DFT results

Within HISS, a freestanding sheet of TaSe2 is found to have a computed gap between filled and empty levels of 0.000 eV.
Within HSE, a neutral P interstitial in Ga3AlP4 (P-1) (32-atom cell) is found to have a computed gap between filled and empty levels of 0.061 eV, a net spin moment of the cell of 1 μB and a largest spin moment on one atom of 0.270 μB.
Within GGA-PBEsol, a neutral As vacancy in Ga3AlAs2Sb2 (Cmm2) (32-atom cell) is found to have a computed gap between filled and empty levels of 0.000 eV.
Within HSE, the Sb_{S} defect (site 1 of 3) in trigonal Zn4Cd2S3Se3 (P3m1) (1/12 substitution) is found to have a computed gap between filled and empty levels of 0.000 eV.
Within GGA-PBEsol, the Ga_{Sb} defect (6-fold site) in rhombohedral Sb4Te3 (R-3m) (1/16 substitution) is found to have a computed gap between filled and empty levels of 0.000 eV.
Within GW (G₀W₀@r²SCAN), vanadium on the S site (4-fold site) in triclinic MgS2O7 (P-1) (1/8 substitution) is found to have a computed gap between filled and empty levels of 3.689 eV.
Within r²SCAN+D3(BJ), the Bi_{Zr} defect in tetragonal TiZrBa2O6 (P4mm) (1/4 substitution) is found to have a computed gap between filled and empty levels of 0.000 eV.
Within r²SCAN0, the Va_{Zr}⁰ defect in trigonal SnZr2Hf2Se10 (P-3m1) (calculated in a cell of 45 atoms) (remark: doubtful: the moment doesn't fit the electron count, so bands are partly filled on this k-mesh) is found to have a computed gap between filled and empty levels of 0.000 eV, a net spin moment of the cell of 1.5 μB and a largest spin moment on one atom of 0.189 μB.
roquesite (InCuS2) was studied in PBEsol+D3(BJ), where its computed gap between filled and empty levels equals 0.099 eV.
The H_{i}⁰ defect in hexagonal CoAuO2 (P63/mmc) (calculated in a cell of 32 atoms) was studied in r²SCAN, where its computed gap between filled and empty levels equals 0.000 eV.